Simulation summary

formula, space group, functional, result
Sr4TiSn5O16, Cm, r²SCANh, unit-cell volume 787.3 Å³; number of formula units Z 2
intermetallic YPt4In, "Cmmm, No. 65", r2SCAN meta-GGA, unit cell volume (12 atoms) 226.3 Å³
yttrium zinc selenide (Y5Zn2Se2), "Cmce, No. 64", r2SCAN meta-GGA, unit cell volume (36 atoms) 875.2 Å³
beryllium telluride, "P42/mnm, No. 136", r2SCAN meta-GGA, unit cell volume 190.6 Å³; number of formula units Z 4
intermetallic Ag2Zn3, "R-3m, No. 166", r2SCAN meta-GGA, cell volume V (hexagonal axes) 232.1 Å³; number of formula units Z 3
AlGa3Se2S2, Pm, HSE06+D3, volume of the conventional unit cell (8 atoms) 189.4 Å³; volume per atom 23.68 Å³
magnesium cadmium zinc telluride (MgCd2ZnTe4), "R3m, No. 160", DFT (PBEsol), unit cell volume (hexagonal axes) 776.2 Å³; number of formula units Z 3
C15 NaPt2, -, r2SCAN meta-GGA, cell volume 423.1 Å³; number of formula units Z 8; volume per atom 17.63 Å³
calcium gold silicide (CaAu2Si2), "I4/mmm, No. 139", r2SCAN meta-GGA, cell volume 188.5 Å³; number of atoms in the cell 10; volume per atom 18.85 Å³
GeSi7, "Amm2, No. 38", PET-OMat-S (machine-learned potential), unit cell volume 332.3 Å³; number of formula units Z 2
Ge2Te, "P21/m, No. 11", optB88-vdW, unit cell volume 176.5 Å³; number of formula units Z 2
copper iron aluminum oxide (Cu2FeAlO4), "P-3m1, No. 164", rigid-ion Morse (force field), conventional cell volume 83.40 Å³; number of atoms in the cell 8; volume per atom 10.42 Å³
KHgBr3, C2/c, r²SCAN+rVV10, conventional cell volume (Z = 12) 2034 Å³; volume per atom 33.90 Å³
beta-digallium triselenide, "Cc, No. 9", r²SCAN+D3(BJ)-ATM, unit-cell volume (20 atoms) 493.7 Å³
intermetallic Nb4Ni3Rh, "Pmmm, No. 47", r2SCAN meta-GGA, conventional cell volume 115.5 Å³; number of formula units Z 1
intermetallic MgVRh4Ga2, "P4/mmm, No. 123", MACE-MPA-0 (machine-learned potential), unit-cell volume (Z = 1) 113.2 Å³
Al2SbAs, "R3m, No. 160", optB86b-vdW, cell volume V (hexagonal axes) 315.2 Å³; number of formula units Z 3
barium lanthanum iron oxide (Ba2LaFe3O9), "P-3m1, No. 164", PET-OMat-S (machine-learned potential), unit cell volume 190.1 Å³; number of formula units Z 1
tin tungsten sulfide (SnWS5), "I4mm, No. 107", PET-OMAD-S (machine-learned potential), unit cell volume (14 atoms) 411.9 Å³; volume per atom 29.42 Å³
K2Zn6O7, P42/mnm, PBEsol+D3, unit cell volume 384.0 Å³; number of atoms in the cell 30
Al5SeP4, R-3m, DFT (PBEsol), unit cell volume (hexagonal axes) 497.3 Å³; number of formula units Z 3
intermetallic Mg3Ca, "Pm-3m, No. 221", PET-OMat-S (machine-learned potential), cell volume V (4 atoms) 107.7 Å³
intermetallic Li8AgBi3, "P63/mcm, No. 193", r²SCAN+rVV10, cell volume V 504.5 Å³; number of atoms in the cell 24
LaNiN2, P4/mmm, DFT (PBEsol), volume of the conventional unit cell 50.90 Å³; number of atoms in the cell 4